First-principles data

With HSE06 hybrid DFT, we obtain for F on O's site in amorphous HfAl2O5 (mean over sites) (remark: this method failed its lab check; a learned potential made the glass; only 1 of 6 sites gave a value) an effective correlation energy U for charge state 0 of 0.34 eV.

Calculations on Ca5AgIn4 (space group P4/mmm) with r2SCAN meta-GGA yield a 400–700 nm absorption cross section per volume of a sphere in water in the small-particle limit of 28 μm²/μm³ and a 700–1350 nm absorption cross section per volume of a sphere in water in the small-particle limit of 5.6 μm²/μm³.

With r2SCAN+rVV10 shifted to the HSE06 gap, we obtain for monoclinic sodium copper indium bromide (NaCuInBr₆) (space group C2, No. 5) a theoretical absorption edge offset above E_g of 0.06 eV, a photon energy hν at the 10 per micron onset of direct absorption of 2.72 eV, a direct absorption coefficient at 589 nm of 7.3 per μm and an ideal PCE at 0.5 μm absorber thickness (direct transitions only) of 19.0 %.

With r2SCAN+SOC, we obtain for holes in trigonal barium zinc niobium oxide (Ba₃ZnNb₂O₉) (space group P3̄m1, No. 164) a thermoelectric power at 300 K and a carrier density of 1e+18 cm⁻³ of 729 uV/K, a thermoelectric power at 300 K and a carrier density of 1e+19 cm⁻³ of 532 uV/K, a thermoelectric power at 300 K and a carrier density of 1e+20 cm⁻³ of 341 uV/K and a thermoelectric power at 300 K and a carrier density of 1e+21 cm⁻³ of 178 uV/K.

With r2SCAN meta-GGA, we obtain for hexagonal Mg-Ni-Rh-In compound Mg₃NiRh₂In₃ (space group P6̄2m, No. 189) a real part of the dielectric function at 633 nm of -7.3 and an imaginary part of the dielectric function at 633 nm of 15.

With r2SCAN meta-GGA, we obtain for thortveitite-type Sc₂Ge₂O₇ a principal EFG component V_zz at the Sc site of 3.07 ×10²¹ V/m², an asymmetry parameter of the electric field gradient at Sc of 0.83, a modulus of the scandium nuclear quadrupole coupling e²Qq/h of 16.3 MHz, a max. NQR freq. (Sc) of 3.23 MHz, a principal EFG component V_zz at the Ge site of 5.33 ×10²¹ V/m² and an asymmetry parameter of the electric field gradient at Ge of 0.09.

Calculations on monoclinic Ag₈TeSe₂ (space group Cm, No. 8) with r2SCAN meta-GGA yield an Ag-4d N(E_F) per eV per Ag atom of 0.015, a Te-5s N(E_F) per eV per Te atom of 0.002, a Te-5p N(E_F) per eV per Te atom of 0.19 and a Se-4p N(E_F) per eV per Se atom of 0.080.

Calculations on orthorhombic platinum silver boride (Pt₃AgB) (space group Imm2, No. 44) with r2SCAN meta-GGA yield an unscreened intraband plasma energy of 5.77 eV, an unscreened plasma energy (minimum over polarisation directions) of 4.55 eV, a position of the lowest plasmon resonance of 21.01 eV, a localised surface plasmon Q factor (−ε_1/ε_2) for 633 nm light of 0.36, a solar absorptance of an opaque sample of 37 % and a visible light transmittance of a 10 nm film of 27 %.

With r2SCAN meta-GGA, we obtain for tetragonal neodymium silver germanide (NdAg₂Ge₂) (space group I4/mmm, No. 139) a Nd RMS displacement per axis at 298 K of 0.087 Å, an Ag RMS displacement per axis at 298 K of 0.104 Å and a Ge RMS displacement per axis at 298 K of 0.091 Å.

Calculations on triclinic calcium iron vanadium oxide (Ca₃Fe₄V₆O₂₄) (space group P1̄, No. 2) with r2SCAN+U yield an average Ca Bader charge of 1.64 e, an average Fe Bader charge of 2.01 e, an average V Bader charge of 2.30 e and an average O Bader charge of -1.11 e.

With r2SCAN meta-GGA, we obtain for Sc3Cu2Au (space group P4/mmm) a spectral position of the reflectivity minimum of 480 nm and a R_min at the reflectivity dip of 26 %.

Calculations on tetragonal Zr-Zn-Al compound ZrZn₂Al₅ (space group I4/mmm, No. 139) with r2SCAN meta-GGA yield a spectral position of the reflectivity minimum of 520 nm and a R_min at the reflectivity dip of 58 %.

Calculations on Cs2K2Mg4Sb3As (space group I4mm) with DFT (PBEsol) yield a single-crystal elastic constant C13 of 12.48 GPa, a single-crystal elastic constant C33 of 23.46 GPa, a single-crystal elastic constant C44 of 7.88 GPa, a Poisson's ratio (Hill) of 0.246, a longitudinal wave speed c_L in a polycrystal of 3.130 km/s and a speed of sound (shear waves, polycrystal) of 1.816 km/s.

Calculations on trigonal strontium neptunium tantalum oxide (SrNpTaO₆) (space group P3̄1c, No. 163) with r2SCAN shifted to the HSE06 gap yield a n_∞ of 1.97, a high-frequency dielectric constant ε_∞ of 3.88, a n(589 nm) of 2.03, a static electronic birefringence of 0.236, a Δn at 589 nm of 0.284 and a V_d of 17.

With r2SCAN meta-GGA, we obtain for tetragonal calcium yttrium rhodium germanide (CaYRh₄Ge₄) (space group P4/mmm, No. 123) a 4p-projected electron count per Ge site in the occupied bands of 2.9 and a Ge 4p-band center vs. E_F (occupied states) of -3.84 eV.

With OFR2, we obtain for tetragonal Fe-Ni compound Fe₄Ni (space group I4/m, No. 87) a DOS spin polarization near E_F of -52.79 % and a maximum local spin moment of 2.571 Bohr magnetons.

With r2SCAN+rVV10, we obtain for rhombohedral magnesium thorium nitride (MgThN₂) (space group R3̄m, No. 166) a total magnetic moment per atom of 0.00 μB/atom.

With r2SCAN meta-GGA, we obtain for SrLaZn2 (space group P4/mmm) an unscreened intraband plasma energy of 4.04 eV, an unscreened plasma energy (minimum over polarisation directions) of 2.64 eV, a position of the lowest plasmon resonance of 11.40 eV, a localised surface plasmon Q factor (−ε_1/ε_2) for 633 nm light of 0.41, a solar absorptance of an opaque sample of 37 % and a visible light transmittance of a 10 nm film of 27 %.

Calculations on orthorhombic nickel zinc phosphide (Ni₂ZnP) (space group Pnma, No. 62) with r2SCAN meta-GGA yield a compression modulus of 163 GPa.

With r2SCAN with HSE06 band edges, we obtain for a Si-on-Sb substitution in orthorhombic InMg₂SbN₄ (space group Pmn2₁, No. 31) a free-to-bound emission linewidth at 300 K (electron capture in charge state 0) of 0.47 eV.

Calculations on monoclinic CoGeO₃ (space group C2/c, No. 15) (at 300 K) with r2SCAN+U yield a cubic-to-harmonic force ratio in percent at classical thermal displacements of 15, a % of heat-carrying phonon scattering from 4ph processes of 4 and a percentage of lattice thermal conductivity from wave-like tunnelling of 5.

Calculations on AcIrH4 (space group C2/c) with r2SCAN meta-GGA yield a formation energy of -0.66 eV per atom.

Calculations on an O-on-P substitution in monoclinic MgSiAsP (space group Cc, No. 9) (in the growth that favours it most) with r2SCAN with HSE06 band edges yield an energy of formation for net charge +1 with the electron chemical potential at the VBM of 1.20 eV, an energy of formation for net charge 0 with the electron chemical potential at the VBM of 2.24 eV and an energy of formation for net charge -1 with the electron chemical potential at the VBM of 3.62 eV.

Calculations on cubic Nd-Pt-In compound NdPt₄In (space group F4̄3m, No. 216) with r2SCAN meta-GGA yield a N(E_F) including spin-orbit coupling of 0.49 per eV per atom.